Calculated properties

VHf$_6$As$_2$ (P$\bar{6}$2m) by r²SCAN -> quadrupole coupling size (As) 3.65 MHz, highest NQR line (As) 1.83 MHz
NiNb$_4$B (P4/mcc) by r²SCAN -> quadrupole coupling size (Ni) 0.515 MHz, highest NQR line (Ni) 0.258 MHz, field gradient Vzz (B) 1.23 ×10²¹ V/m², field gradient's asymmetry (B) 0.00, quadrupole coupling size (B) 1.20 MHz, highest NQR line (B) 0.602 MHz
Bi$_2$SrLi$_2$Na$_2$ (R$\bar{3}$m) by r²SCAN+rVV10 -> quadrupole coupling size (Li) 0.198 MHz, highest NQR line (Li) 0.099 MHz, field gradient Vzz (Sr) -0.28 ×10²¹ V/m², field gradient's asymmetry (Sr) 0.00, quadrupole coupling size (Sr) 2.05 MHz, highest NQR line (Sr) 0.342 MHz
IrNbTa$_2$ (P4$_2$/mmc) by r²SCAN -> quadrupole coupling size (Nb) 74.0 MHz, highest NQR line (Nb) 12.3 MHz